| compound | space group | theory | bulk modulus [GPa] | lab value |
|---|---|---|---|---|
| Ge₃SeTe₂ | P3m1 | r2SCAN+rVV10 | 38 | - |
| cubic BAs | F-43m | hybrid DFT (HSE06) | 146 | bulk modulus 142 GPa (cubic, single crystal) |
| SrPtTeO₆ | P312 | DFT (PBEsol) | 105 | - |
| intermetallic Ba₃SrMg₂ | P4mm | DFT (r2SCAN) | 13 | - |
| RbNbO(P₂O₇) | P2₁/c | DFT (r2SCAN) | 34 | - |
| BaFe2F7 | P-1 | r2SCAN+U | 60 | - |
| holmium copper sulfide (HoCuS₂) | Pnma | DFT (r2SCAN) | 81 | - |
| Ba₃Sb₂O₈ | R3̄m | DFT (r2SCAN) | 73 | - |